DFT results

r2SCAN meta-GGA predicts that ZrPd3In2 (space group P-3m1) has a resistivity–mean free path product along the worst axis of 18.7 ×10⁻¹⁶ Ω m².

r2SCAN meta-GGA gives LaNiPtSn2 (space group P4/nmm) a resistivity–mean free path product along the worst axis of 17.6 ×10⁻¹⁶ Ω m².

r2SCAN meta-GGA predicts that Sc5MgZr4 (space group P4/mmm) has a resistivity–mean free path product along the worst axis of 79.1 ×10⁻¹⁶ Ω m².

r2SCAN meta-GGA gives VPd5 (space group Amm2) a resistivity–mean free path product along the worst axis of 24.7 ×10⁻¹⁶ Ω m².

r2SCAN meta-GGA predicts that V5Mo4Ru (space group P4/mmm) has a resistivity–mean free path product along the worst axis of 12.3 ×10⁻¹⁶ Ω m².

r2SCAN meta-GGA gives Pd4ZnAl (space group Pnma) a resistivity–mean free path product along the worst axis of 15.4 ×10⁻¹⁶ Ω m².

r2SCAN meta-GGA predicts that LaPd2As2 (space group I4/mmm) has a resistivity–mean free path product along the worst axis of 21.8 ×10⁻¹⁶ Ω m².

r2SCAN meta-GGA predicts that Sc4NiPt5 (space group C2/m) has a resistivity–mean free path product along the worst axis of 20.7 ×10⁻¹⁶ Ω m².

r2SCAN meta-GGA predicts that Sr5Ca6 (space group Immm) has a resistivity–mean free path product along the worst axis of 59.9 ×10⁻¹⁶ Ω m² and a current spin polarization of 17 %.

r2SCAN meta-GGA gives MgCuGa (space group P-62m) a resistivity–mean free path product along the worst axis of 14.6 ×10⁻¹⁶ Ω m².

r2SCAN meta-GGA predicts that RhIr2Zn5 (space group I4/mmm) has a resistivity–mean free path product along the worst axis of 21.3 ×10⁻¹⁶ Ω m².

r2SCAN meta-GGA predicts that YInSn (space group Cmcm) has a resistivity–mean free path product along the worst axis of 22.8 ×10⁻¹⁶ Ω m².

r2SCAN+rVV10 predicts that Ag4Br2Cl5 (space group P-1) has a resistivity–mean free path product along the worst axis of 202 ×10⁻¹⁶ Ω m².

r2SCAN meta-GGA gives HfTaNiP (space group P2_1/m) a resistivity–mean free path product along the worst axis of 26.1 ×10⁻¹⁶ Ω m².

r2SCAN meta-GGA gives CaRh2Zn9 (space group I41/amd) a resistivity–mean free path product along the worst axis of 18.4 ×10⁻¹⁶ Ω m².

r2SCAN meta-GGA gives Ti2Pd3Au2 (space group C2/m) a resistivity–mean free path product along the worst axis of 21.8 ×10⁻¹⁶ Ω m².